DFT results

HfZr2Ag (P4/mmm) | r2SCAN | cell volume V: 85.44 Å³ | number of formula units Z: 1
Pt2Si (P6_3/mmc) | LAK | cell volume: 93.26 Å³ | number of formula units Z: 2